* Zr(0001) grown on tetragonal HfO₂(101), fit 3: r²SCAN+rVV10 (remark: this method failed a lab check: work of separation) work of separation 2.17 J/m²
* monoclinic ZrO₂ in #14, Li interstitial, in the growth that favours it most: r²SCAN with HSE06 band edges formation energy with Fermi level at valence band top (charge +1) -3.29 eV
* Y2ScAs3 in I4/mmm: r²SCAN bulk modulus 83 GPa
* rubidium lanthanum cerium sulfide Rb₂La₂CeS₆ in #12: r²SCAN+rVV10 hole mass (along b) 1.5 m_e, hole mass (at 4° from a) 1.7 m_e, hole mass (at 4° from the normal to the ab plane) 6.4 m_e
* hafnium chromium nitride Hf₂CrN₃ in #71: HSE06 calculated band gap 0.0 eV
* FeTiAsO6 in P-31c: r²SCAN+U largest spin moment within a sphere 4.09 μB, mean spin splitting in the top 1 eV of filled states 0.030 eV, mean spin splitting in the bottom 1 eV of empty states 0.010 eV, best other order less best altermagnet 5.9 meV per magnetic atom
* Y8GeAs3Te3 in R-3m: r²SCAN+rVV10 states at the Fermi level per eV per atom of its element (Te 5p) 0.074
* lithium silver fluoride Li₂AgF₃ in #164: PBEsol onset of strong absorption (10 per μm) 3.667 eV, reflectance at 589 nm 9.556 %, refractive index at 589 nm 1.895, extinction coefficient at 589 nm 0.000, refractive index at 193 nm 1.300, extinction coefficient at 193 nm 0.592